{"formula": "film of Al(100) (Fm-3m) on Ba4Ta2O9(10-12) (P6_3/m), coincidence cell 2", "xc": "r2SCAN+rVV10", "shortest distance across [Å]": 1.78, "interface dipole [eV]": 2.52}
{"formula": "monoclinic Cu2NiO4", "sg": "No. 15", "xc": "r2SCAN+U and HSE06", "electronic permittivity": 8.63, "ionic permittivity": 4.38, "refractive index": 2.94, "birefringence": 0.667, "reflectance below the gap": 0.242, "electronic polarisability [Å³ per formula unit]": 11.6}
{"formula": "rhombohedral Co2FeLa", "sg": "No. 166", "xc": "PBEsol", "density of states within about 0.2 eV of the Fermi level [states/eV per atom]": 1.040, "mean Fermi velocity [10⁵ m/s]": 2.404, "spin polarisation near the Fermi level [%]": -27.97, "shear modulus (Hill average) [GPa]": 41.80, "Young's modulus (Hill average) [GPa]": 110.7, "elastic constant C11 [GPa]": 225.4}
{"formula": "triclinic C23H32O6", "sg": "No. 1", "xc": "r2SCAN+rVV10", "mean Bader charge (C) [e]": 0.17, "mean Bader charge (H) [e]": 0.10, "mean Bader charge (O) [e]": -1.21}
{"formula": "hexagonal NOs2", "sg": "No. 194", "xc": "r²SCAN", "energy of formation [eV/atom]": 0.75}
{"formula": "rhombohedral AlAs2In3P2", "sg": "No. 160", "xc": "r²SCAN", "lowest optical phonon at the zone centre (negative if imaginary) [cm⁻¹]": 42.48}
{"formula": "monoclinic Cu2O6RhSe", "sg": "No. 15", "xc": "r²SCAN", "elastic constant (C44) [GPa]": 70.1, "elastic constant (C55) [GPa]": 34.4, "elastic constant (C66) [GPa]": 9.9, "elastic constant (C15) [GPa]": 14.6, "elastic constant (C25) [GPa]": 18.1, "elastic constant (C35) [GPa]": 1.8}
{"formula": "NbAg2", "sg": "P6/mmm", "case": "+2.25% shear strain between [0001] and [1-100]", "xc": "r²SCAN", "mean distance to the nearest neighbour [Å]": 2.700, "shortest distance from Ag to its first shell of neighbours [Å]": 2.700, "longest distance from Ag to its first shell of neighbours [Å]": 3.053}
{"formula": "monoclinic Ir2SeTe3Y6", "sg": "No. 12", "xc": "r2SCAN+rVV10", "elastic constant (C11) [GPa]": 137, "elastic constant (C12) [GPa]": 34.1, "elastic constant (C13) [GPa]": 47.5, "elastic constant (C22) [GPa]": 121, "elastic constant (C23) [GPa]": 61.1, "elastic constant (C33) [GPa]": 101}
{"formula": "tetragonal PbS8Sr7", "sg": "No. 123", "xc": "r2SCAN+rVV10", "calculated band gap [eV]": 2.49}
{"formula": "CaAl4ON4", "sg": "R3m", "xc": "r²SCAN", "volume [Å³/atom]": 11.1}
{"formula": "orthorhombic PtSc3Si3", "sg": "No. 62", "xc": "r²SCAN", "nearest neighbours (Si–Si) [Å]": 2.37, "nearest neighbours (Pt–Si) [Å]": 2.40, "nearest neighbours (Sc–Si) [Å]": 2.71}
{"formula": "monoclinic CuFeNi2Ru2", "sg": "No. 5", "xc": "rVV10", "remark": "not the ground state", "calculated band gap [eV]": 0.00}
{"formula": "Mn2(SO4)3", "sg": "R-3", "case": "at 600 K", "xc": "r2SCAN+U", "frequency below which heat is carried (50%) [cm-1]": 47}
{"formula": "TaW", "sg": "Fd-3m", "xc": "PBEsol with spin–orbit coupling", "electron phonon coupling lambda": 0.36, "three lowest branches share of lambda [%]": 37, "superconducting temperature [K]": 0.11, "superconducting temperature anisotropic [K]": 0.13, "superconducting temperature by McMillan's formula [K]": 0.14, "superconducting temperature by Allen and Dynes formula [K]": 0.14}
{"formula": "rhombohedral In4O9Sr3", "sg": "No. 155", "xc": "PBEsol", "volume [Å³/atom]": 14.6}
{"formula": "TiCu2Ge", "sg": "P4/mmm", "xc": "PBEsol", "lowest optical phonon at the zone centre (negative if imaginary) [cm⁻¹]": 126.2, "resistivity from phonons at 300 K (in the basal plane) [μΩ cm]": 20.68, "resistivity from phonons at 300 K (along c) [μΩ cm]": 24.89, "electron-phonon coupling constant λ": 0.317, "electrons' mean free path at 300 K [nm]": 5.811}
{"formula": "rhombohedral Al2Ga3Mn2Ni8Si", "sg": "No. 160", "xc": "Meep, on r2SCAN", "contrast of the mask's dense lines [%]": 96.0, "mask's difference in best focus between two pitches [nm]": 5.8}
{"formula": "tetragonal AuMoZr2", "sg": "No. 123", "xc": "HSEsol", "remark": "without LO-TO splitting", "top optical phonon [cm-1]": 242}
{"formula": "rhombohedral F6FeV", "sg": "No. 148", "xc": "r2SCAN+U", "mean phonon frequency (Fe) [cm-1]": 271, "mean phonon frequency (V) [cm-1]": 324, "mean phonon frequency (F) [cm-1]": 296}
{"formula": "monoclinic AlCaN3Ti", "sg": "No. 9", "case": "temperature: 300", "xc": "r²SCAN", "lattice thermal conductivity along c at 300 K by the Boltzmann equation in r2SCAN [W/(m K)]": 18.23}
{"formula": "Zr6Fe2Pt", "sg": "Immm", "xc": "r²SCAN", "magnetisation [T]": 0.017, "spin polarisation at Fermi level [%]": -13}
{"formula": "monoclinic Ac2Cs3Se6Tb", "sg": "No. 12", "xc": "r2SCAN+rVV10 shifted to the HSE06 gap", "remark": "4f levels left out", "onset of direct absorption at 1 per μm [eV]": 3.28, "calculated onset above band gap [eV]": 0.28, "onset of direct absorption at 10 per μm [eV]": 3.47, "direct absorption at 589 nm [per μm]": 0.00, "efficiency of an ideal solar cell 0.5 μm thick by direct absorption [%]": 2.2}
{"formula": "tetragonal Al5Ta4", "sg": "No. 139", "xc": "r²SCAN", "calculated band gap [eV]": 0.00}